Q: What does G0W0 from HSE06 with spin-orbit coupling give for trigonal SrHg2As2 (strontium mercury arsenide) in P-3m1 (start: HSE06)?
A: The classification margin from one-shot GW is 0.18 eV.